Computed values

diamond (C), Gd(C); HSE (remark: 4f levels left out); transition level ε(2+/+) measured from the VBM 0.08 eV; transition level ε(2+/+) measured down from the CBM 5.23 eV; transition level ε(+/0) measured from the VBM 1.21 eV; transition level ε(+/0) measured down from the CBM 4.09 eV; transition level ε(0/-) measured from the VBM 2.39 eV; transition level ε(0/-) measured down from the CBM 2.91 eV
HoK3O8V2 in P-3m1, electrons as charge carriers; HSE; (PF/τ)_max (300 K) 10 ×10¹⁰ W/(m K² s); (PF/τ)_max (600 K) 23 ×10¹⁰ W/(m K² s); (PF/τ)_max (900 K) 31 ×10¹⁰ W/(m K² s)
GaLa4MgZn2 in R-3m; r²SCAN; per-atom electron population of the occupied La(5d) states 2.5; E_F-referenced center of mass of the occupied La 5d partial DOS -1.42 eV; per-atom electron population of the occupied La(4f) states 0.1; E_F-referenced center of mass of the occupied La 4f partial DOS -0.81 eV; per-atom electron population of the occupied Zn(3d) states 9.9; E_F-referenced center of mass of the occupied Zn 3d partial DOS -7.10 eV
Cl8NaNb3 in R-3m; r²SCAN; hydrostatic pressure coefficient of the energy gap -10.5 meV/GPa; theoretical bandgap volume deformation potential α_V 0.22 eV; theoretical direct-gap volume deformation potential a_V 0.22 eV; d ln M/d ln V 0.81; bulk modulus 21.0 GPa
PtSe6V2 in C2/m, (010)-layered antiferromagnetic order; r2SCAN+D3(BJ); total magnetic moment per atom 0.00 μB per atom
Al9Mn3Nb in P6_3/mmc; r²SCAN; maximum on-site magnetic moment 2.20 μB; spontaneous magnetization 0.00 T; spin polarization ratio at the Fermi energy (absolute value) 0.00 %; FM stabilisation energy against the most favourable competing order -8 meV per magnetic atom
Cu2CdSnTe4 in I-42m, holes; HSE06 with spin–orbit coupling; (PF/τ)_max (300 K) 4.9 ×10¹⁰ W/(m K² s); (PF/τ)_max (600 K) 15 ×10¹⁰ W/(m K² s); (PF/τ)_max (900 K) 31 ×10¹⁰ W/(m K² s)
ordered Mn2Ga0.5Al2.5 in C2/m; r²SCAN; stiffness coefficient c46 4.0 GPa
AgMgY in P-62m; r²SCAN (remark: without LO-TO splitting); ω_max(Γ) 253 cm⁻¹
Ba2Cl6Sr(110) in Immm, 8.2 Å thick; HISS; theoretical E_g (direct) 7.152 eV
Li4TaNb3O12 in R3, (11-20) surface, ending in half a plane of O over half a plane of O and 2 O, from the bulk band edges; HSE; valence band maximum below the vacuum level 9.23 eV
InMg2N4Sb in Pmn2_1, electrons as charge carriers; r2SCAN with spin–orbit coupling; thermoelectric power (TEP) at 900 K with doping of 1e+18 per cubic centimetre -418 μV/K; thermoelectric power (TEP) at 900 K with doping of 1e+19 per cubic centimetre -228 μV/K; thermoelectric power (TEP) at 900 K with doping of 1e+20 per cubic centimetre -83 μV/K
ordered CdTe0.75S0.25 in Pmn2_1, v(S); DD-RSH-CAM; transition level ε(2+/0) measured from the VBM 0.85 eV; transition level ε(2+/0) measured down from the CBM 1.20 eV
Cs2O6Rb3U in C2/m; r2SCAN shifted to the HSE06 gap; refractive index in the long-wavelength limit 2.24; high-frequency dielectric constant 5.00; index of refraction at 589 nm 1.96; Δn(λ → ∞) 0.337; refractive-index anisotropy at 589 nm 0.477; direct optical absorption onset E_onset at 1 μm⁻¹ 0.90 eV
La2Ni3CuSi4 in P-4m2; r²SCAN; La 5d partial density of states at the Fermi level per eV per La atom 0.59; La 4f partial density of states at the Fermi level per eV per La atom 0.076; Ni 3d partial density of states at the Fermi level per eV per Ni atom 0.43; Cu 3d partial density of states at the Fermi level per eV per Cu atom 0.13; Si 3p partial density of states at the Fermi level per eV per Si atom 0.33
HfSSe in Cm, free-standing 2D crystal, thickness of 2 layers; vdW-DF3-opt2; energy of cleavage 0.34 J m⁻²
Ga3PdRh2Sc3 in P31m, neutral v(Ga), 27 atoms/cell; HSE; DOS within ~0.4 eV of E_F 0.510 states/eV per atom
delafossite CuFeO2 in R-3m; HISS; maximum local spin moment 4.240 μB [measured: ordered moment = 4.4 μB (delafosite, for Fe)]
Al3HfPdRh2Zr2 in Amm2; r²SCAN; optical dielectric constant (real part, 633 nm) 3.7; Im(ε) at 633 nm 28
Y5AlTe4 in I4/m, (100) surface; r²SCAN; γ_surf 0.68 J m⁻²
MoSi2-type PdTi2 in I4/mmm; r²SCAN; reflectance at 450 nm 58 %; reflectance at 550 nm 61 %; reflectance at 633 nm 62 %; reflectance at 650 nm 61 %
Fe6IrPt in P4/mmm; r²SCAN; per-atom electron population of the occupied Fe(3d) states 6.7; E_F-referenced center of mass of the occupied Fe 3d partial DOS -2.98 eV; per-atom electron population of the occupied Ir(5d) states 8.1; E_F-referenced center of mass of the occupied Ir 5d partial DOS -3.61 eV; per-atom electron population of the occupied Pt(5d) states 9.0; E_F-referenced center of mass of the occupied Pt 5d partial DOS -4.50 eV
Br6CaNpRb in P-31c; r2SCAN+rVV10; electron density-of-states effective mass 16 m_e; effective density of states at the conduction band edge at 300 K 1.7e+21 cm^-3; separation between the lowest conduction band and the next one of the same spin 0.00 eV; absolute energy difference between the majority- and minority-spin conduction band edges 0.78 eV; valence band DOS mass 10 m_e; valence band effective density of states N_v at 300 K 8.1e+20 cm^-3
KSrRhH6 in F-43m, +3% biaxial strain in the (110) plane, other dimensions held; HSE06+BSE; n(589 nm) with excitonic effects 2.099